DFT results

When Pb2In3Br7 in Cmc21 is calculated with r2SCAN meta-GGA, the cell volume per atom is 37 Å³/atom. We ran r2SCAN meta-GGA on FeGeSi in P4/nmm and found that its incompressibility is 139 GPa. When YZr3F15 in P-1 is calculated with r2SCAN meta-GGA, the electron effective mass m* is 24.00 m₀. We ran MACE-MPA-0 (machine-learned potential) on Rb2K2OBr2 in I4/mmm and found that its lowest zone-center optical phonon frequency (negative if imaginary) is 42.84 cm⁻¹. When Cs3SF in Pm-3m (on the lattice of Rb3SF) is calculated with GGA-PBEsol, the median ħω of optical transitions is 6.524 eV. When zincblende gallium antimonide is calculated with r2SCAN+rVV10, the direction-averaged coefficient of linear thermal expansion (CLTE) at 300 K is 6.4 ×10⁻⁶ K⁻¹, the mean αL (300–1000 K) is 6.7 ×10⁻⁶ K⁻¹, the coefficient of thermal expansion at 300 K in the full quasiharmonic approximation is 6.6 ×10⁻⁶ K⁻¹, the average Gruneisen parameter at 300 K is 0.76, the thermal pressure coefficient γV at 300 K is 1.1 MPa/K and the volumetric expansion from zero-point vibrations relative to the static lattice is 0.32 % of volume. In experiments on it, the linear thermal expansion coefficient is 6.7 10⁻⁶/K (300 K) and the Grüneisen parameter is 0.75 (high-temperature value, thermal expansion). When SrHfO3 (strontium hafnate) in R-3c is calculated with r2SCAN meta-GGA, the calculated logarithmic volume derivative of the minimum direct bandgap is -0.68 eV and the bulk modulus B is 168 GPa. We ran BLYP on Hf2ZrTiSi4 in Pm ([100] axis strained uniaxially by -4.5%) and found that its density of states within about 0.2 eV of the Fermi energy is 0.253 states/eV per atom. We ran r2SCAN+D3(BJ) on HgGaAlTe3Se in P1 and found that its harmonic average of the effective mass of holes over crystal directions is 0.284 m₀. When sulfur on the fluorine site (SF) in Ba2TiOF6 in Cc (4a site (0.06, 0.41, 0.18), most favorable growth conditions for the defect) is calculated with r2SCAN with HSE06 band edges (remark: further charges may be stable), the formation energy ΔEf with the Fermi level at the center of the bandgap is 1.31 eV. We ran r2SCAN meta-GGA on YPtSi in Pnma and found that its rigidity modulus is 68.0 GPa, its Young modulus is 176 GPa, its ν is 0.29, its density is 9.28 g cm⁻³, its bulk modulus B is 138 GPa and its A^U is 0.27. When Ca3Pt2Au in Cmmm is calculated with r2SCAN meta-GGA, the C_abs/V of a small sphere in water (400–700 nm) is 29 μm²/μm³ and the C_abs/V of a small sphere in water (700–1350 nm) is 4.5 μm²/μm³. We ran r2SCAN+U+rVV10 on Co5CrO12 in P-1 and found that its electron effective mass along [110] is 6.5 m₀. When Rb2PaO4 in I4/mmm is calculated with r2SCAN meta-GGA, the current spin polarisation P is -99 %. We ran GGA-PBEsol on Pt4Pb in P4/m and found that its magnetization M is 0.0 Bohr magnetons per atom. When n-type carriers in RbH5P2O8 (rubidium pentahydrogen diphosphate) in C2/c is calculated with r2SCAN + SOC, the Seebeck coefficient at 900 K and a carrier concentration of 1e+18 cm⁻³ is -551 μV/K, the Seebeck coefficient at 900 K and a carrier concentration of 1e+19 cm⁻³ is -354 μV/K and the Seebeck coefficient at 900 K and a carrier concentration of 1e+20 cm⁻³ is -170 μV/K. When Mn2Ga2Ge in P-3m1 is calculated with HSE06 hybrid DFT (remark: doubtful), the lowest zone-center optical phonon frequency (negative if imaginary) is 89.66 cm⁻¹. When K2NaAuO in P4/mmm is calculated with vdW-DF3-opt2 (remark: doubtful), the lowest zone-center optical phonon frequency (negative if imaginary) is -31.39 cm⁻¹. When ZnAl2Te4 (zinc aluminum telluride) in I-4 is calculated with PET-OMat-S (machine-learned potential), the cell volume per atom is 32 Å³/atom. We ran r2SCAN meta-GGA on CdSnSb2 in I-42d (-1.2% biaxial strain in the (100) plane) and found that its lowest zone-center optical phonon frequency (negative if imaginary) is 33.24 cm⁻¹. We ran HSE06 + SOC on holes in InVO4 in I41/amd and found that its Seebeck coefficient at 900 K and a carrier concentration of 1e+18 cm⁻³ is 822 μV/K, its Seebeck coefficient at 900 K and a carrier concentration of 1e+19 cm⁻³ is 624 μV/K, its Seebeck coefficient at 900 K and a carrier concentration of 1e+20 cm⁻³ is 426 μV/K and its Seebeck coefficient at 900 K and a carrier concentration of 1e+21 cm⁻³ is 236 μV/K. We ran r2SCAN meta-GGA on Al8BiP7 in F-43m and found that its cell volume per atom is 22 Å³/atom. When RuCoO3 in R-3 is calculated with GGA-PBEsol, the calculated band gap is 0.0 eV. We ran r2SCAN meta-GGA on Pd2Au2Sn in Imma and found that its dNN(Pd–Sn) is 2.80 Å, its nearest-neighbour spacing d(Au–Au) is 2.83 Å and its dNN(Pd–Au) is 2.83 Å.